Computed values

r²SCAN predicts that hexagonal AlRuY [P-6m2, no. 187] has a unit-cell volume (Z = 1) of 59.16 Å³. r2SCAN+SOC predicts that monoclinic InCu2Au2 [C2/m, no. 12] has a unit-cell volume (Z = 2) of 157.9 Å³. HSE predicts that trigonal Be4Hg2S3Se3 [P3m1, no. 156] has a unit-cell volume (12 atoms) of 230.5 Å³. GGA-PBEsol gives tetragonal Cd3STe2 [I-4m2, no. 119] a unit-cell volume of 369.9 Å³ and a number of formula units Z of 2. EAM (force field) predicts that orthorhombic Ni4Pt2PdCo [Pmmm, no. 47] has a unit-cell volume (8 atoms) of 97.39 Å³. r²SCAN gives tetragonal YOCl [P4/nmm] a unit-cell volume (Z = 2) of 101.5 Å³ and a volume per atom of 16.92 Å³. rev-vdW-DF2 predicts that rhombohedral H4GeNI3 [R3, no. 146] (remark: doubtful: it relaxed to a cell whose proportions differ from the given one's by over 8%) has a unit-cell volume (hexagonal axes, Z = 3) of 622.9 Å³. GGA-PBEsol gives tetragonal ordered Cd0.5Zn0.5S [P-4m2, no. 115] a unit-cell volume (8 atoms) of 175.3 Å³ and a volume per atom of 21.91 Å³. DFT-LDA predicts that hexagonal Hf4N2AsSb [P-6m2, no. 187] has a unit-cell volume (8 atoms) of 122.5 Å³ and a volume per atom of 15.31 Å³. PET-OMAD-S (machine-learned potential) predicts that trigonal Cu3CsS2 [P-3m1, no. 164] has a unit-cell volume of 156.9 Å³ and a number of formula units Z of 1. SevenNet-0 (machine-learned potential) predicts that monoclinic Pb2Si2CGe3 [Pm, no. 6] has a unit-cell volume (8 atoms) of 193.7 Å³. GGA-PBEsol predicts that monoclinic Pt4GeSi3 [Pm, no. 6] has a unit-cell volume of 121.9 Å³ and a number of formula units Z of 1. LAK predicts that SrCu2O2 [I41/amd] has a unit-cell volume (20 atoms) of 306.6 Å³. GGA-PBEsol gives monoclinic ordered RuGe0.5Si0.5 [P21, no. 4] a unit-cell volume (8 atoms) of 108.0 Å³ and a volume per atom of 13.50 Å³. SevenNet-0 (machine-learned potential) gives monoclinic AlScO3 [C2/m, no. 12] a unit-cell volume (20 atoms) of 231.4 Å³. SevenNet-0 (machine-learned potential) predicts that rhombohedral ZrAl2SrO6 [R32, no. 155] has a unit-cell volume (hexagonal axes) of 314.9 Å³ and a number of atoms in the cell of 30. PET-OMAD-S (machine-learned potential) gives cubic Pd [Fm-3m, no. 225] a unit-cell volume (4 atoms) of 58.14 Å³ and a volume per atom of 14.54 Å³. r²SCAN gives monoclinic Al3Rh2La2 [C2/m, no. 12] a unit-cell volume of 292.7 Å³ and a number of atoms in the cell of 14. r2SCAN+U+rVV10 predicts that monoclinic WLuO4 [P2/c, no. 13] has a unit-cell volume of 139.9 Å³, a number of atoms in the cell of 12 and a volume per atom of 11.66 Å³. PET-OMat-S (machine-learned potential) gives La2Al3In [Pmm2] a unit-cell volume of 152.1 Å³ and a number of formula units Z of 1. PET-OMat-S (machine-learned potential) gives orthorhombic Ni3Co4 [Immm, no. 71] a unit-cell volume (Z = 2) of 151.4 Å³. SevenNet-l3i5 (machine-learned potential) gives tetragonal BiIn [P4/nmm, no. 129] a unit-cell volume (Z = 2) of 125.6 Å³. r²SCAN gives tetragonal Ga3Os [P42/mnm, no. 136] a unit-cell volume of 285.6 Å³ and a number of formula units Z of 4. r²SCAN predicts that KNa2Cu3Bi2 [R-3m] has a unit-cell volume (hexagonal axes, Z = 3) of 605.3 Å³.